Computed values

| compound | space group | method | density [g/cm³] | energy above competing phases [meV/atom] | cohesive energy [eV/atom] |
|---|---|---|---|---|---|
| RbLaTi2O6 | Amm2 | r²SCAN | 5.62 | 6 | 6.41 |